Within r2SCAN meta-GGA, germanium substituting for silicon adjacent to boron substituting for silicon in beta-trisilicon tetranitride (remark: some electrons of B_Si–Ge_Si(-3) may be the host's own) is found to have a transition level above valence band (-1/-3) of 4.46 eV.

monoclinic La<sub>4</sub>RhInGe<sub>4</sub> (C2/m) was studied in r2SCAN meta-GGA, where its site moments (Rh) equals -0.04 μB.

Mg3ZnS4 (P-43m) was studied in r2SCAN meta-GGA, where its density equals 2.53 g/cm³, its energy above competing phases equals 35 meV/atom and its cohesive energy equals 3.77 eV/atom.

Within r2SCAN meta-GGA, monoclinic La(CN<sub>2</sub>)F (P2<sub>1</sub>/m) (at 600 K) is found to have a lattice thermal conductivity of 1.7 W/(m K), an isotopically pure lattice thermal conductivity of 1.7 W/(m K), a lattice thermal conductivity in 100 nm grains of 1.5 W/(m K), a lattice thermal diffusivity of 0.66 mm²/s, an isochoric heat capacity of 2.65 MJ/(m³ K) and a heat capacity weighted anharmonic linewidth percent of frequency of 7.7.

Within r2SCAN + spin-orbit coupling, Sr2AgBi (Fm-3m) (remark: The undoped crystal's own electrons and holes change the coefficient by 10 μV/K or more up to 10¹⁹ per cm³ at 300 K, up to 10²⁰ at 600 K and up to 10²⁰ at 900 K, and the second set's often at heavier doping and lower temperature too. Those values, of which some even have their sign reversed, hang on the gap, and on giving electrons and holes the same relaxation time. r2SCAN usually makes a gap too narrow. HSE06 gives these bands a gap of 0.04 eV) is found to have a undoped conductivity over relaxation time (300 K) of 2.1 ×10¹⁸ per Ω m s, a undoped conductivity over relaxation time (600 K) of 8.9 ×10¹⁸ per Ω m s and a undoped conductivity over relaxation time (900 K) of 19 ×10¹⁸ per Ω m s.

Within r2SCAN meta-GGA, a hexagonal TaNiB(20-21) slab (P-62m) (no spin) is found to have a work function of 4.42 eV.

Mn3Te4 (C2/m) was studied in r2SCAN meta-GGA, where its nearest neighbours (Mn–Te) equals 2.79 Å.

Within r2SCAN meta-GGA, Sr4MgPd (C2/c) is found to have a theoretical band gap of 0.00 eV.